DFT results

Formula, Symmetry, Theory, Result
monoclinic SrCrF5, #15, HSE06 hybrid DFT, optical dielectric constant 2.12; optical refractive index 1.46; optical anisotropy Δn 0.023; below-gap reflectance 0.034; clamped-ion polarisability 7.11 Å³ per formula unit
BaSr2(AsO4)2, R-3m, HSE06 hybrid DFT, calculated minimum direct band gap 6.14 eV; calculated Eg^SOC 6.10 eV
MgZnSn2, P4/mmm, r2SCAN meta-GGA, avg. Bader charge (Mg) 1.53 e; avg. Bader charge (Zn) -0.15 e; avg. Bader charge (Sn) -0.69 e
trigonal SrLaCu2Sb2, #164, DFT (PBEsol), lowest optical-branch frequency at the BZ center (negative for an imaginary mode) 75.96 cm-1; ab-plane electron-phonon resistivity at 300 K 43.51 uOhm cm; phonon-limited electrical resistivity ρc at 300 K 252.1 uOhm cm; EPC constant λ 0.289; average distance an electron travels between collisions at 300 K 5.482 nm